Simulation summary

Within a learned potential, a-Si-La-O-N (cation ratio Si:La = 57:43, N/(N+O) = 0.12) is found to have a mass density of 4.376 g/cm^3, an atomic density of 69.159 atoms/nm³ and an average cation CN of 5.412. Nb3Sn2 (P4/mbm) was studied in PBEsol, where its density of states within about 0.2 eV of the Fermi energy equals 0.763 states/eV per atom. Within MACE-MPA-0+D3(BJ) (machine-learned potential), La2GeBr2 (P-3m1) (+3.38% shear strain between [1-100] and [11-20]) is found to have a ΔE vs. the undeformed cell of 1.894 meV per atom and a stress in shear of 0.557 GPa. Within r²SCAN, Tl3Cr2HfS6 (C2/m) is found to have an E_form of -1.02 eV atom⁻¹. SrB2O4 (strontium metaborate) (Pbcn) was studied in PBEsol, where its bulk modulus equals 73 GPa. N-type conduction in Bi2Sn2Te5 (P-3m1) was studied in r²SCAN+SOC (remark: The undoped crystal's own electrons and holes change the coefficient by 10 μV/K or more up to 10¹⁹ per cm³ at 300 K, up to 10²⁰ at 600 K and up to 10²⁰ at 900 K, and the second set's often at heavier doping and lower temperature too. Those values, of which some even have their sign reversed, hang on the overlap, and on giving electrons and holes the same relaxation time. r2SCAN can close a real gap. HSE06 gives these bands no gap), where its (S²σ/τ)_max at room temperature equals 6.9 ×10¹⁰ W/(m K² s). Within r²SCAN+U, CeEuAl3O7 (Cmm2) is found to have an energy above hull (E_hull) of 0.0 meV per atom and a ρ of 5.00 g/cm^3. Within r²SCAN+rVV10, NaTlZn2Br6 (C2/c) is found to have a 6s orbital population per Tl atom (occupied states) of 2.0, a mean energy of the filled thallium 6s states measured from the valence band edge of -3.25 eV, a 6p orbital population per Tl atom (occupied states) of 0.8, a 3d orbital population per Zn atom (occupied states) of 10, a mean energy of the filled zinc 3d states measured from the valence band edge of -6.02 eV and a 4p orbital population per Br atom (occupied states) of 5.6.